Sc₆FeSb (space group P2₁/m, monoclinic) was studied in DFT (PBE), where its net moment per formula unit equals 0.00 μB.
Within r²SCAN+rVV10, BaAg₃Se₃ (space group Cmcm, orthorhombic) is found to have a magnetic moment of 0.00 μB/formula unit.
K2Ag(CO3)2 (space group C2/m) was studied in r2SCAN meta-GGA, where its magnetic moment per formula unit equals 0.00 μB.
NaCu₃VS₄ (space group P4̄3m, cubic) was studied in r2SCAN meta-GGA, where its net magnetic moment per f.u. equals 1.00 μ_B.
Ni5Cu (space group P-6m2) was studied in HSE06 hybrid DFT (remark: other calculations of this phase find no net moment), where its total magnetic moment equals 4.33 μB/formula unit.
RhCo₆ (space group C2/m, monoclinic) was studied in r2SCAN meta-GGA (remark: another spin order may be lower), where its magnetic moment per formula unit equals 12.16 μB.
Ba3LuSb2O9 (space group Immm) was studied in PBE0, where its net magnetisation equals 0.00 μB per formula unit.
caesium nitrite (space group Cm, monoclinic) was studied in r²SCAN+rVV10, where its net magnetisation equals 0.00 μB per formula unit.
Li2FeBr4 (space group Cmmm) was studied in r²SCAN+U, where its net moment per formula unit equals 0.00 μB.
Pt2ThSe4 (space group I41/a) was studied in r2SCAN meta-GGA, where its net moment equals 0.00 μB/formula unit.
Within r2SCAN meta-GGA, BiFeS₂Cl (space group Pnma, orthorhombic) is found to have a net magnetic moment of 0.00 μB per formula unit.
Within HSE06+D3, Na₃AuO₂ (space group Ibam, orthorhombic) is found to have a total magnetic moment of 0.00 μB/formula unit.
CuZn₂GaTe₄ (space group I4̄2m, tetragonal) was studied in r²SCAN+rVV10, where its magnetic moment equals 0.00 μB per formula unit.
Within r2SCAN meta-GGA, V₄S₃O₃ (space group C2, monoclinic) (remark: another spin order may be lower) is found to have a net magnetic moment of 8.0 μB per formula unit.
Within r²SCAN+rVV10, Ge₄SiS₆ (space group Cc, monoclinic) is found to have a magnetic moment of 0.00 μB/formula unit.
Within r2SCAN meta-GGA, Sr2IrVO6 (space group Fm-3m) is found to have a total spin moment of 0.00 μB per formula unit.
Na₃PtPu₃S₈ (space group R3̄m, rhombohedral) was studied in r2SCAN meta-GGA, where its total magnetic moment equals 15.0 μB/formula unit.
Tl₂LaHoO₆ (space group Pc, monoclinic) was studied in r2SCAN meta-GGA (remark: 4f moments left out), where its magnetic moment equals 0.00 μB per formula unit.
Within HSE06 hybrid DFT, zinc-blende germanium carbide is found to have a magnetic moment of 0.00 μB per formula unit.
Within r2SCAN meta-GGA, MoCoSi (space group F4̄3m, cubic) (remark: another spin order may be lower) is found to have a total spin moment per formula unit of 0.90 μB.
Within r²SCAN+U, ScMoO₃ (space group R3c, rhombohedral) is found to have a magnetic moment of 0.00 μB/formula unit.
La₂PdSiO₆ (space group P2₁/c, monoclinic) was studied in r2SCAN meta-GGA, where its total spin moment per formula unit equals 0.00 μB.
Within PBEsol+SOC, MgLu₂IrO₆ (space group R3̄, rhombohedral) is found to have a total spin moment of 0.38 μB/formula unit.
Within HSE06 hybrid DFT, FePtRhGe (space group F-43m) (remark: doubtful: the run may have ended in a false, metastable or unconverged electronic or spin state; another spin order may be lower) is found to have a magnetic moment of 4.03 μB/formula unit.
Ba3V2O3S4 (space group P63) was studied in r2SCAN meta-GGA (remark: the magnetic order is undecided), where its magnetic moment per formula unit equals 2.00 μB.
ScWB₄ (space group Immm, orthorhombic) was studied in r2SCAN meta-GGA, where its magnetic moment equals 0.00 μB per formula unit.
Within r2SCAN meta-GGA, Tl₄WO₅ (space group P4/n, tetragonal) is found to have a net magnetic moment per f.u. of 0.00 μ_B.
Within PBEsol+SOC, GdCu2Ge2 (space group I4/mmm) (remark: other calculations of this phase find no net moment) is found to have a total magnetic moment of 6.92 μB/formula unit.
KBiCo2O6 (space group P312) was studied in r²SCAN+rVV10, where its total magnetic moment equals 0.00 μB per formula unit.
Within r²SCAN+rVV10, Cs₃Pu₂Br₅Cl₂ (space group I4/mmm, tetragonal) is found to have a net moment per formula unit of 0.00 μB.
VPt₇ (space group Fm3̄m, cubic) was studied in PBEsol+SOC (remark: doubtful; another spin order may be lower), where its total magnetic moment per formula unit equals 1.13 μB.
CoNi₆Cu (space group R3̄m, rhombohedral) was studied in r2SCAN meta-GGA (remark: the magnetic order is undecided), where its total magnetic moment per formula unit equals 6.02 μB.